Simulation summary

Ta6Ni16Si7 [Fm-3m] by PBEsol, quasi-harmonic to first order, at constant pressure, with the electrons' part, if any -> heat capacity at constant pressure at 300 K by PBEsol 667 J/(mol K)
NiOsSe4 [P2_1/c] by PBEsol+DMFT at 600 K with a fixed double counting -> magnetic ions' share of the states at the poorer edge of the gap by DMFT, taken as 0 if there is no gap or a wide band sets it 0.0 %, electronic heat capacity coefficient by DMFT 13.2 mJ/(mol K²)
L12 LuPd3 by GGA-PBEsol -> lowest optical phonon at the zone centre (negative if imaginary) 116.5 cm⁻¹, mean linear thermal expansion coefficient at 300 K 11.36 10⁻⁶/K, mean Grüneisen parameter at 300 K 2.144, heat capacity at constant pressure at 300 K 100.12 J/(mol K), entropy at 298.15 K 155.08 J/(mol K)
Ni2MnO4 [Cmmm] by PET-OMat, quasi-harmonic to first order, at constant pressure, on a structure that the potential relaxed and DFT didn't -> heat capacity at constant pressure at 300 K by a learned potential 135.8 J/(mol K)